Calculated properties

- monoclinic AgCa₂S₄Y in P2/m, No. 10: r2SCAN rms displacement along one axis at 0 K (Ag) 0.068 Å, rms displacement along one axis at 0 K (Ca) 0.052 Å, rms displacement along one axis at 0 K (Y) 0.041 Å, rms displacement along one axis at 0 K (S) 0.053 Å
- orthorhombic O₄SbTa in Cmc2₁, No. 36: r2SCAN electron mass (along a) 0.86 m_e, electron mass (along c) 1.8 m_e, electron mass (along b) 5.4 m_e
- film of α-Bi₂Ti₄O₁₁(100) on cubic AlP(100): r2SCAN+rVV10 work of separation 1.39 J/m², shortest distance across 1.73 Å, interface dipole -0.84 eV
- tetragonal Cu₄P₈Si in I4₁/a, No. 88, 300 K: r2SCAN frequency below which heat is carried (50%) 40 cm-1, frequency below which heat is carried (90%) 208 cm-1
- Mg6PdSn2 in P-62m: r2SCAN mean Bader basin volume (Mg) 7.7 Å³, mean Bader basin volume (Pd) 48.5 Å³, mean Bader basin volume (Sn) 48.6 Å³
- tetragonal CaPtSn₃ in I4mm, No. 107: r2SCAN interband ε2 (3 eV) 15, interband ε2 (5 eV) 6.2
- hexagonal Co₃V in P6₃/mmc, No. 194, -2% (101̄0) biaxial strain: HSE06 calculated band gap 0.0 eV
- triclinic BRh₃Sb in P1̄, No. 2: r2SCAN mean Bader basin volume (Rh) 15.5 Å³, mean Bader basin volume (B) 6.5 Å³, mean Bader basin volume (Sb) 17.1 Å³
- tetragonal Al₂Mg in I4₁/amd, No. 141: r2SCAN colour CIELAB (L*) 95, colour CIELAB (a*) -1, colour CIELAB (b*) -1, colour CIELAB (C*) 1
- V₃Pt/ZnO(0001) metal-semiconductor junction: r2SCAN interface energy -0.05 J/m²
- orthorhombic Rh₅Sn in Cmmm, No. 65: BLYP density of states within about 0.4 eV of the Fermi level 1.417 states/eV per atom
- Ba5Te4I in Immm: r2SCAN+rVV10 resistivity times mean free path along worst axis 63.9 ×10⁻¹⁶ Ω m²
- monoclinic Ba₂CaCdSe₄ in P2/m, No. 10, lattice fixed to that of Ba₂SrCaSe₄: HISS calculated band gap 2.5 eV
- monoclinic AuF₆Pd₂ in C2/m, No. 12: r2SCAN+rVV10 net moment 0.0 μB per atom
- tetragonal BiIn₁₄Sn in P4/mmm, No. 123: r2SCAN mean Bader basin volume (In) 26.4 Å³, mean Bader basin volume (Sn) 29.3 Å³, mean Bader basin volume (Bi) 31.7 Å³
- monoclinic F₈SrY₂ in C2, No. 5: r2SCAN mean electron mass 2.60 electron masses
- IrPd2In3 in Cmmm: r2SCAN absorption of a small sphere in water (400 to 700 nm) 23 μm²/μm³, absorption of a small sphere in water (700 to 1350 nm) 7.5 μm²/μm³
- Pt4ZnCuAl2 in Cmmm: HSE06 lowest optical phonon at the zone centre (negative if imaginary) 34.94 cm⁻¹
- cubic Co₄GaTi in F4̄3m, No. 216: r2SCAN (remark: doubtful; without LO-TO splitting) top optical phonon 386 cm⁻¹
- MgIn2SnAs4 in I-42m, (001) surface, ending in half a plane of In over 2 As: r2SCAN+rVV10 outer atoms move out from slab middle (In) -1.23 Å
- film of rhombohedral RbLaS₂(0001) on tetragonal BaO₂(001), coincidence cell 3: r2SCAN+rVV10 work of separation 0.200 J/m², shortest distance across 2.73 Å, interface dipole 0.00204 eV
- orthorhombic CsCuMgSe₂ in Cmme, No. 67: PBEsol mean electron mass 0.37 electron masses
- tetragonal Au₂BiY₂ in P4/mbm, No. 127: r2SCAN+rVV10 width of hyperbolic range 0.00 eV, mean interband ε2 from 800 to 2500 nm 36
- AgPbTeF in P4/nmm: HSE12 calculated band gap 1.7 eV